Formula	Symmetry	Case	Method	Result
Ca2MgCdS4	P4/mmm	-	r²SCAN+rVV10	volume per atom 20.9 A^3/atom
CoIn$_2$GeO$_6$	R3	temperature: 600 K	r²SCAN+U	phonon thermal conductivity 4.5 W/m-K; lattice contribution to thermal conductivity in the isotopically pure limit 4.5 W/m-K; lattice thermal conductivity including grain-boundary scattering (100 nm grains) 3.2 W/m-K; phonon thermal diffusivity 1.3 mm²/s; constant-volume heat capacity 3.46 MJ/(m³ K); heat-capacity-weighted anharmonic linewidth-to-frequency ratio in percent 4.0